Crystal & Symmetry & Method & Reflectance (450 nm) [%] & Reflectance (550 nm) [%] & Reflectance (633 nm) [%] & Reflectance (650 nm) [%] \\
\hline
SnPtTi$_6$ & Pm-3 & DFT-r2SCAN & 49 & 56 & 66 & 68 \\
RhTi$_2$Hf & P4/mmm & DFT-r2SCAN & 49 & 58 & 60 & 60 \\
In$_4$Rh$_5$Mn & P4/mmm & DFT-r2SCAN & 44 & 51 & 55 & 55 \\
Pd$_2$RuY$_4$ & R-3m & DFT-r2SCAN & 48 & 44 & 49 & 52 \\
Zr2MnRu & P4/mmm & DFT-r2SCAN & 51 & 54 & 60 & 60 \\
Nb2MnRu & P4/mmm & DFT-r2SCAN & 59 & 61 & 56 & 56 \\
CuPt$_6$Ba$_2$Si & R-3m & DFT-r2SCAN & 52 & 52 & 54 & 54 \\
SnAgTeSe & R-3m & r²SCAN+rVV10 & 38 & 42 & 37 & 36 \\